TiVO4 [P-421m] was studied in r2SCAN+U, where its cell volume equals 121.6 Å³ and its number of formula units Z equals 2.
Mo3Ru4Co [Cmm2] was studied in r²SCAN, where its volume of the unit cell (Z = 2) equals 223.4 Å³.
helvine (Be3Mn4Si3O12S) was studied in PBEsol, where its volume of the unit cell (Z = 2) equals 554.8 Å³ and its volume per atom equals 12.06 Å³.
Cs4IrSi22 [P42/mmc] was studied in r²SCAN, where its volume of the unit cell (54 atoms) equals 1155 Å³.
CaSe2 [Pna21] was studied in r²SCAN, where its unit cell volume (Z = 4) equals 316.3 Å³.
Within PBEsol, AuSn [P21/m] is found to have a unit cell volume of 85.94 Å³, a number of atoms in the cell of 4 and a volume per atom of 21.49 Å³.
HfAg [P4/nmm] was studied in PBEsol, where its cell volume V equals 74.97 Å³ and its number of atoms in the cell equals 4.
Within MACE-MPA-0 (machine-learned potential), Hg2SeTe [Fdd2] is found to have a volume of the unit cell of 1090 Å³ and a number of formula units Z of 8.
TiTaO4 [I-4m2] was studied in PBEsol, where its unit cell volume equals 146.0 Å³, its number of formula units Z equals 2 and its volume per atom equals 12.17 Å³.
PtCoNi6 [P4/mmm] was studied in PBE, where its volume of the conventional unit cell (Z = 1) equals 92.65 Å³.
Within PET-OMat-S (machine-learned potential), InGaAl3P5 [R3m] is found to have a cell volume (hexagonal axes, 30 atoms) of 657.4 Å³.
Pd2Si [P-62m] was studied in vdW-DF3-opt2, where its cell volume V (9 atoms) equals 127.7 Å³.
Within PBEsol, CsCl-type MgLa is found to have a conventional cell volume (2 atoms) of 59.72 Å³.
CuHg2AlS4 [I-4] was studied in HSE06, where its cell volume V (16 atoms) equals 351.4 Å³.
HgTl4S2 [P-1] was studied in PBEsol (remark: doubtful: it relaxed to a cell whose proportions differ from the given one's by over 8%), where its unit cell volume (7 atoms) equals 213.8 Å³ and its volume per atom equals 30.54 Å³.
NbW3Mo2 [Amm2] was studied in r²SCAN, where its volume of the conventional unit cell (12 atoms) equals 193.8 Å³.
La4N3 [R-3m] was studied in r2SCAN+rVV10, where its unit cell volume (hexagonal axes) equals 457.2 Å³ and its number of formula units Z equals 3.
Within r²SCAN, Fe2Rh4SnPb [Cmmm] is found to have a unit cell volume (16 atoms) of 244.7 Å³.
ZrPdGe [P21/m] was studied in PBEsol, where its volume of the unit cell (18 atoms) equals 301.3 Å³.
Bi2SeTe2 [Cm] was studied in PBE+D3(BJ), where its cell volume (20 atoms) equals 616.7 Å³.
Within r²SCAN, L12 ScPt3 [Pm-3m] is found to have a volume of the conventional unit cell (Z = 1) of 63.28 Å³.
Within r²SCAN, LaCeH2Se2 [P-6m2] is found to have a volume of the unit cell of 116.6 Å³ and a number of atoms in the cell of 6.
Co6InN3 [Cm] was studied in r²SCAN, where its unit cell volume (20 atoms) equals 221.6 Å³ and its volume per atom equals 11.08 Å³.
NbVIr6 [P-6m2] was studied in r²SCAN, where its conventional cell volume (8 atoms) equals 114.6 Å³.